Calculated properties

According to r2SCAN, PdF4 in Fdd2 (at 600 K) has a lattice thermal conductivity (a) of 1.9 W/(m K), a lattice thermal conductivity (b) of 2.5 W/(m K) and a lattice thermal conductivity (c) of 1.3 W/(m K).
At the r2SCAN level, Cu3TaTe2S2 in Cmm2 (at 300 K) shows a lattice thermal conductivity of 4.7 W/(m K), an isotopically pure lattice thermal conductivity of 4.8 W/(m K), a lattice thermal conductivity in 100 nm grains of 2.7 W/(m K), a lattice thermal diffusivity of 2.9 mm²/s, an isochoric heat capacity of 1.65 MJ/(m³ K) and a heat capacity weighted anharmonic linewidth percent of frequency of 2.0.
At the r²SCAN+rVV10 level, TeSe2 in C2 (at 600 K) shows a lattice thermal conductivity (a) of 0.52 W/(m K), a lattice thermal conductivity (b) of 0.75 W/(m K) and a lattice thermal conductivity (c) of 1.8 W/(m K).
At the r2SCAN level, Na3Cd2SbO6 in C2/m (at 300 K) shows a lattice thermal conductivity (a) of 5.2 W/(m K), a lattice thermal conductivity (b) of 5.0 W/(m K) and a lattice thermal conductivity (c) of 3.4 W/(m K).